We ran SG4 on Cd1 Mg3 S4 [P-4m2] and found that its lowest optical phonon frequency at Γ (imaginary shown as negative) is 56.50 cm⁻¹.
We ran r²SCAN+rVV10 on C26H30Cl2F2N4O2Pd [P-1] and found that its density of states effective mass for electrons is 6.8 m_e, its effective DOS Nc (T = 300 K) is 4.4e+20 cm^-3, its energy separation to the next conduction band is 0.00 eV, its hole effective mass mh* is 13 m_e, its hole DOS mass mdh is 9.1 m_e and its effective DOS Nv (T = 300 K) is 6.9e+20 cm^-3.